{"formula": "ZrZn", "sg": "Pm-3m", "xc": "r2SCAN", "rigidity modulus [GPa]": 53.1, "Young's modulus (Y) [GPa]": 138, "transverse contraction ratio": 0.30, "ρ_calc [g cm⁻³]": 7.09, "bulk modulus B [GPa]": 115, "elastic anisotropy index Aᵁ": 1.2}
{"formula": "C9H20O4S2", "sg": "P-1", "xc": "r2SCAN+rVV10", "m*h,a [m₀]": 2.4, "effective mass of holes at 8° to the ac-plane normal [m₀]": 12, "effective hole mass along a direction tilted 10° from the c axis [m₀]": 21}
{"formula": "amorphous Hf0.42Ti0.24Si0.19Al0.15O1.93", "xc": "r2SCAN+rVV10", "remark": "a learned potential made the glass", "harmonic cV at 100 K [J/(g K)]": 0.153, "harmonic cV at 150 K [J/(g K)]": 0.238, "harmonic cV at 200 K [J/(g K)]": 0.307, "harmonic cV at 250 K [J/(g K)]": 0.362, "harmonic cV at 300 K [J/(g K)]": 0.404, "harmonic cV at 400 K [J/(g K)]": 0.460}
{"formula": "BaAl2Cl8 (barium tetrachloroaluminate)", "sg": "P2/c", "xc": "r2SCAN and r2SCAN+rVV10", "highest longitudinal-optic (LO) polar mode frequency [cm^-1]": 537}
{"formula": "RaPb2Br6", "sg": "P-31m", "xc": "r2SCAN+rVV10 shifted to the HSE06 gap", "refractive index perpendicular to the c axis at 589 nm": 2.05, "refractive index at 589 nm for light polarized along c": 2.04}
{"formula": "SrCa7Mn6Ti2O23", "sg": "P1", "xc": "HSE06", "computed energy gap for one spin direction [eV]": 3.79}
{"formula": "GaAl3P4", "sg": "P-43m", "case": "P self-interstitial, at the defect's most favorable μ limit", "xc": "r2SCAN with HSE06 band edges", "defect formation energy with EF halfway between the VBM and CBM [eV]": 3.64}
{"formula": "F-43m ScAuSn(110) on F-43m BAs(110)", "xc": "r2SCAN+rVV10 with HSE06 band edges", "band offset VBM(ScAuSn) − VBM(BAs) [eV]": 0.46, "band offset CBM(ScAuSn) − CBM(BAs) [eV]": -1.14}
{"formula": "OsRuP4", "sg": "P2/m", "case": "on the lattice of OsRuAs4", "xc": "LDA", "computed minimum direct band gap [eV]": 0.811}
{"formula": "SrMgAgSn2", "sg": "I-4m2", "xc": "HSE06", "N(E) within ~0.2 eV of EF [states/eV per atom]": 0.194}
{"formula": "SnCO3", "sg": "Pnma", "xc": "r2SCAN with spin–orbit coupling", "valence-band spin splitting [meV]": 0.00, "valence-band spin-splitting coefficient α [eV Å]": 0.00, "magnitude of the conduction-band spin splitting [meV]": 0.00, "CB spin-splitting coefficient α [eV Å]": 0.00}
{"formula": "PrNiGe", "sg": "Pnma", "xc": "r2SCAN", "volume per atom [Å³/atom]": 19.4}
{"formula": "Zr2CO", "sg": "R-3m", "case": "P = 4 GPa", "xc": "MS0", "N(E) within ~0.2 eV of EF [states/eV per atom]": 0.270, "avg. Fermi velocity vF [10⁵ m/s]": 6.842}
{"formula": "urusovite CuAlO(AsO4)", "xc": "r2SCAN", "unsigned quadrupole coupling constant (QCC) of Al [MHz]": 3.85, "highest Al NQR frequency [MHz]": 1.06, "As-site Vzz [×10²¹ V/m²]": -4.25, "As-site field-gradient asymmetry parameter": 0.91, "unsigned quadrupole coupling constant (QCC) of As [MHz]": 31.9, "highest As NQR frequency [MHz]": 18.0}
{"formula": "Cs2NaCrO4", "sg": "P21", "xc": "HSE06", "computed band gap [eV]": 2.41}
{"formula": "ThAl4C4", "sg": "I4/m", "case": "n-type carriers", "xc": "HSE06 with spin–orbit coupling", "Seebeck coefficient S at T = 600 K and doping concentration 1e+18 cm⁻³ [μV K⁻¹]": -199, "Seebeck coefficient S at T = 600 K and doping concentration 1e+19 cm⁻³ [μV K⁻¹]": -356, "Seebeck coefficient S at T = 600 K and doping concentration 1e+20 cm⁻³ [μV K⁻¹]": -214, "Seebeck coefficient S at T = 600 K and doping concentration 1e+21 cm⁻³ [μV K⁻¹]": -50}
{"formula": "CaPt3O6", "sg": "Cmmm", "xc": "r2SCAN", "magnetization M [μ_B/atom]": 0.00}
{"formula": "rock salt gadolinium mononitride", "xc": "r2SCAN", "Gd 5d PDOS per atom integrated over occupied states": 1.4, "gadolinium 5d band centre (filled states only, Fermi level at zero) [eV]": -2.26, "Gd 4f PDOS per atom integrated over occupied states": 7.0, "gadolinium 4f band centre (filled states only, Fermi level at zero) [eV]": -3.79, "N 2p PDOS per atom integrated over occupied states": 4.1, "nitrogen 2p band centre (filled states only, Fermi level at zero) [eV]": -2.10}
{"formula": "BaBeUN3", "sg": "P2_1/m", "xc": "r2SCAN", "formation energy relative to the convex hull [meV atom⁻¹]": 14, "crystal binding energy relative to isolated atoms [eV per atom]": 5.65, "ρ_calc [g cm⁻³]": 7.52, "SOC-corrected formation energy [eV per atom]": -1.395}
{"formula": "Hf3Ti4Fe16In", "sg": "P-43m", "case": "double counting: fixed, bands: r2scan, kelvin: 600", "xc": "r2SCAN+DMFT at 600 K with a fixed double counting, paramagnetic", "energy gap from paramagnetic DMFT [eV]": 0.0, "largest long-lived local moment along one axis in paramagnetic DMFT [μ_B]": 0.85, "max. local √⟨m_z²⟩ (DMFT) [μ_B]": 1.97}
{"formula": "Ge17Te33Se50 glass (at.%)", "xc": "r2SCAN+rVV10", "remark": "a learned potential made the glass", "volumetric mass density [g cm⁻³]": 4.792, "Young's modulus (Y) [GPa]": 17.0, "mean coordination number": 2.41, "average bond length d_avg [Å]": 2.509, "formation energy [eV per atom]": -0.0512}
{"formula": "K2AgBaBr5", "sg": "Cmc2_1", "xc": "r2SCAN+rVV10", "Ag-site Vzz [×10²¹ V/m²]": 9.13, "Ag-site field-gradient asymmetry parameter": 0.34, "Ba-site Vzz [×10²¹ V/m²]": 2.11, "Ba-site field-gradient asymmetry parameter": 0.20, "unsigned quadrupole coupling constant (QCC) of Ba [MHz]": 12.1, "highest Ba NQR frequency [MHz]": 6.07}
{"formula": "ZrH2Cl6", "sg": "C2/c", "xc": "r2SCAN+rVV10", "Zr 4d PDOS per atom integrated over occupied states": 2.4, "H 1s PDOS per atom integrated over occupied states": 0.4, "occupied H 1s band center relative to the valence band maximum [eV]": -4.54, "Cl 3p PDOS per atom integrated over occupied states": 5.3, "occupied Cl 3p band center relative to the valence band maximum [eV]": -1.52}
{"formula": "high-pressure clinoenstatite (MgSiO3)", "sg": "C2/c", "experimental value": "MgSiO3 (enstatite, Pbca): band gap = 8.8 eV (300 K, normal-incidence specular reflectance)", "xc": "r2SCAN with spin–orbit coupling", "SOC-corrected r2SCAN band gap [eV]": 5.57}
{"formula": "GaAsO4 (gallium orthoarsenate)", "sg": "C222_1", "xc": "r2SCAN", "remark": "signs depend on the cell's orientation", "lattice-mediated part of the Pockels coefficient r63 [pm/V]": 0.21, "lattice-mediated part of the Pockels coefficient r52 [pm/V]": 0.14, "lattice-mediated part of the Pockels coefficient r41 [pm/V]": -0.45}
{"formula": "Td-WTe2(001)/orthorhombic FeP2(010) interface", "xc": "r2SCAN+rVV10", "shortest distance across the interface [Å]": 3.29, "interfacial dipole [eV]": -0.740}
{"formula": "CaRhTeO6", "sg": "P-31c", "xc": "HSE06", "maximum magnitude of the atomic-sphere moment μ(Rh) [μ_B]": 0.55, "maximum magnitude of the atomic-sphere moment μ(O) [μ_B]": 0.13}
{"formula": "RbHf2B6", "sg": "Pbcm", "xc": "r2SCAN", "ρ_calc [g cm⁻³]": 5.83, "crystal binding energy relative to isolated atoms [eV per atom]": 6.16, "DOS at EF [per eV per atom]": 0.233}
{"formula": "Li2PbGeS4", "sg": "I-42m", "xc": "revPBE+D3", "volume per atom [Å³/atom]": 19.9}
{"formula": "CuNiGaF6", "sg": "P-31c", "xc": "r2SCAN+U", "Cu-site Vzz [×10²¹ V/m²]": -0.02, "Cu-site field-gradient asymmetry parameter": 0.00, "unsigned quadrupole coupling constant (QCC) of Cu [MHz]": 0.105, "highest Cu NQR frequency [MHz]": 0.053, "Ni-site Vzz [×10²¹ V/m²]": 0.38, "Ni-site field-gradient asymmetry parameter": 0.00}
{"formula": "In0.1875Al0.125Ga0.6875As0.875Sb0.125/Ga0.75Al0.25As heterojunction, strained to GaAs (001)", "xc": "HSE06 with spin–orbit coupling", "band offset CBM(Al0.25Ga0.75As) − CBM(In0.1875Al0.125Ga0.6875As0.875Sb0.125) [eV]": 0.248, "band offset VBM(In0.1875Al0.125Ga0.6875As0.875Sb0.125) − VBM(Al0.25Ga0.75As) [eV]": 0.376, "computed bandgap of In0.1875Al0.125Ga0.6875As0.875Sb0.125 [eV]": 1.00, "computed bandgap of Ga0.75Al0.25As [eV]": 1.62}
{"formula": "TiSe3 (titanium triselenide)", "sg": "P2_1/m", "xc": "HSE06 with spin–orbit coupling", "intrinsic Seebeck coefficient along the direction of highest electrical conductivity at 300 K [μV K⁻¹]": -392, "intrinsic Seebeck coefficient along the direction of highest electrical conductivity at 600 K [μV K⁻¹]": -330, "intrinsic Seebeck coefficient along the direction of highest electrical conductivity at 900 K [μV K⁻¹]": -307, "Seebeck coefficient S of the undoped material at 300 K along the axis of second-highest conductivity [μV K⁻¹]": 800, "Seebeck coefficient S of the undoped material at 600 K along the axis of second-highest conductivity [μV K⁻¹]": 435, "Seebeck coefficient S of the undoped material at 900 K along the axis of second-highest conductivity [μV K⁻¹]": 314}